First-principles data

formula  space group  system  functional  remark  result
NaZnF<sub>4</sub>  P2<sub>1</sub>/c  -  r2SCAN  -  DOS effective mass m<sub>d</sub>* of the conduction band 8.8 m_0; effective density of states for electrons at T = 300 K 6.6e+20 per cm³; energy offset of the next same-spin conduction band 0.00 eV; hole effective mass m<sub>h</sub>* 6.9 m_0; density-of-states mass m<sub>d</sub>* for holes 11 m_0; N<sub>v</sub> at 300 K 9.2e+20 per cm³
Mg(0001)–LiTaO<sub>3</sub>(10−10) interface  -  -  r²SCAN+rVV10 with HSE06 band edges  -  n-type Schottky barrier height 0.63 eV
Tl<sub>3</sub>Pm<sub>2</sub>HoSe<sub>6</sub>  C2/m  -  r²SCAN+rVV10  4f levels left out  E_above_hull 2 meV atom⁻¹; crystallographic density D<sub>x</sub> 7.27 g/cc; formation energy E<sub>f</sub> calculated with spin–orbit coupling (SOC) -1.561 eV/atom
GdPtF<sub>7</sub>  P2<sub>1</sub>/c  -  r²SCAN shifted to the HSE06 gap  -  n(0) 1.64; high-frequency dielectric constant 2.67; optical constant n at 589 nm 1.65; long-wavelength birefringence 0.013; Δn at 589 nm 0.014; V-number 47
BaNdGaO<sub>4</sub>  P2<sub>1</sub>2<sub>1</sub>2<sub>1</sub>  -  r2SCAN  -  highest thickness-shear piezoelectric coupling K² 0.0 %; maximum clamped-film piezoelectric constant e<sub>31</sub>,f 0.11 C m⁻²; energy-harvesting figure of merit FOM_max 0.08 GPa
Sc<sub>3</sub>HfZn<sub>4</sub>  P4/mmm  -  r2SCAN  -  average Sc Bader charge 1.45 e; average Hf Bader charge 1.08 e; average Zn Bader charge -1.35 e
TaNb<sub>3</sub>In<sub>2</sub>C<sub>2</sub>  P3m1  -  r2SCAN  -  average imaginary part of the interband relative permittivity (800–2500 nm) 25
Sr<sub>4</sub>O<sub>3</sub>F<sub>2</sub>  C2/m  -  r2SCAN  -  electron effective mass along an axis tilted 14 degrees from [101] 0.43 m_0; electron mass transverse to that direction 0.61 m_0
delafossite cuprous aluminate  R-3m  substitutional tungsten impurity at the copper site, 1-in-16 replacement  r2SCAN  doubtful  highest spin magnetic moment among all atomic sites 1.964 μB
Y<sub>3</sub>Ga<sub>8</sub>  Immm  -  r2SCAN  -  crystallographic density D<sub>x</sub> 6.26 g/cc; energy relative to competing phases 22 meV atom⁻¹; cohesive energy E<sub>c</sub> 3.81 eV/atom; density of states at the Fermi level 0.26 per eV per atom
Sr<sub>2</sub>YbIrO<sub>6</sub>  P2<sub>1</sub>/c  -  HSE06  -  calculated minimum direct band gap 1.02 eV
cesium magnesium tribromide  P6<sub>3</sub>/mmc  -  r²SCAN+rVV10 and r²SCAN  -  α<sub>e</sub> 3.03; electron polaron binding energy 56 meV; e⁻ polaron eff. mass 0.58 m_0; hole polaron coupling constant (Froehlich alpha) 6.32; mean longitudinal optical phonon energy 18 meV
Hg<sub>2</sub>SiTe<sub>4</sub>  I-42m  -  SG4  -  CBM effective mass 0.09 m_0
tetragonal yttrium niobate  -  substitutional fluorine impurity at the oxygen site  r²SCAN with HSE06 band edges  -  zero-phonon energy for hole capture at a centre of charge 0 4.12 eV; relaxation energy for hole capture in charge state 0 0.98 eV; average phonon energy ⟨ħω⟩ for hole trapping at a defect of charge 0 73 meV; free-to-bound emission peak (radiative hole capture, initial q = 0) 3.14 eV; emission linewidth at 300 K for hole capture by the 0 charge state 0.67 eV
Na<sub>2</sub>ScGaI<sub>6</sub>  R3  -  r²SCAN+rVV10  -  EFG V<sub>zz</sub> (Sc) -0.025 ×10²¹ V/m²; Sc quadrupolar asymmetry parameter η<sub>Q</sub> 0.00; magnitude of C<sub>Q</sub>(Sc) 0.134 MHz; highest Sc NQR frequency 0.029 MHz; EFG V<sub>zz</sub> (Ga) 0.021 ×10²¹ V/m²; Ga quadrupolar asymmetry parameter η<sub>Q</sub> 0.00
triple perovskite Sr<sub>3</sub>NiTa<sub>2</sub>O<sub>9</sub>  -  -  r²SCAN+U  -  E_above_hull 0.0 meV atom⁻¹; crystallographic density D<sub>x</sub> 7.17 g/cc; formation energy E<sub>f</sub> calculated with spin–orbit coupling (SOC) -3.139 eV/atom
Cd<sub>5</sub>Se<sub>4</sub>S  P3m1  -  r²SCAN+rVV10  -  shear elastic modulus 14 GPa; E 39 GPa
R-3m Bi2Se3(0001) on R-3m KYS2(0001)  -  -  r²SCAN+rVV10 with HSE06 band edges  -  E<sub>v</sub>(Bi<sub>2</sub>Se<sub>3</sub>) - E<sub>v</sub>(KYS<sub>2</sub>) -1.12 eV; E<sub>c</sub>(Bi<sub>2</sub>Se<sub>3</sub>) - E<sub>c</sub>(KYS<sub>2</sub>) -4.15 eV
SrPTe3  P21/c  Se on P's site  r²SCAN+rVV10 with HSE06 band edges  further charges may be stable  E(-1/+1) - E<sub>VBM</sub> 1.10 eV; E<sub>CBM</sub> - E(-1/+1) 0.75 eV; E(-3/-1) - E<sub>VBM</sub> 1.75 eV; E<sub>CBM</sub> - E(-3/-1) 0.10 eV
NaCl-type barium selenide  -  lithium at an interstitial site  HSE06  -  E(0/+1) - E<sub>VBM</sub> 2.77 eV; E<sub>CBM</sub> - E(0/+1) 0.04 eV
CdHfO3  Pnma  -  HSE06  -  calculated minimum direct band gap 4.06 eV; bandgap calculated with spin–orbit coupling (SOC) 4.04 eV; calculated spin-orbit-corrected direct band-gap energy 4.04 eV
LaIr  P63/mmc  -  PBEsol  -  calculated E<sub>g</sub> 0.00 eV
CaPt(BO<sub>3</sub>)<sub>2</sub>  R-3  T = 600 K  r2SCAN  -  median phonon group velocity (heat-carrying modes, minimum-κ direction) 2.2 km s⁻¹; τ<sub>median</sub> of heat carriers along the axis of smallest κ 10 ps
SrMn2PN2  P21  -  HSE06  -  calculated minimum direct band gap 0.77 eV
Sc<sub>4</sub>Se<sub>5</sub>S  C2/m  CB electrons  HSE06 + SOC  -  Seebeck coefficient S at T = 300 K and doping concentration 1e+18 cm⁻³ -482 μV/K; Seebeck coefficient S at T = 300 K and doping concentration 1e+19 cm⁻³ -284 μV/K; Seebeck coefficient S at T = 300 K and doping concentration 1e+20 cm⁻³ -94 μV/K
CdC2O4·3H2O  P-1  -  r²SCAN+rVV10  -  mean Bader basin volume V<sub>Bader</sub> of Cd 14.3 Å3; mean Bader basin volume V<sub>Bader</sub> of H 1.9 Å3; mean Bader basin volume V<sub>Bader</sub> of C 4.7 Å3; mean Bader basin volume V<sub>Bader</sub> of O 16.3 Å3
Mn<sub>3</sub>Cr<sub>2</sub>Nb(PO<sub>4</sub>)<sub>6</sub>  P1  -  HSE06  -  calculated minimum direct band gap 1.51 eV
SrRuAl2  Cmcm  on the lattice of SrNiAl2  r2SCAN  -  nearest-neighbor distance averaged over all atoms 2.637 Å; average Ru-site bond length (6 nearest neighbors) 2.509 Å
Zn2PtO4  Imma  -  the Bethe-Salpeter equation (on r²SCAN's bands)  -  BSE binding energy of the lowest singlet exciton 0.335 eV; energy difference ΔE between the first non-dark singlet state and the lowest singlet state 286 meV
P-3m1 Ge<sub>2</sub>As<sub>2</sub>Te<sub>5</sub>(0001)/P4<sub>1</sub>2<sub>1</sub>2 SiO<sub>2</sub>(001)  -  -  r²SCAN+rVV10  -  work of separation 0.86 J/m^2; d<sub>min</sub> (film–substrate) 2.48 Å; dipole-induced potential shift at the interface -2.73 eV
Fm-3m NaI(100) on I4/mmm SnF4(001)  -  -  r²SCAN+rVV10 with HSE06 band edges  -  E<sub>v</sub>(NaI) - E<sub>v</sub>(SnF<sub>4</sub>) 5.42 eV; E<sub>c</sub>(NaI) - E<sub>c</sub>(SnF<sub>4</sub>) 4.35 eV
Sc2Mo3O12  Pbcn  -  r²SCAN with the gap of HSE06, with independent particles  -  extinction coefficient k of the film at 193 nm 1.29; n<sub>film</sub>(193 nm) 2.30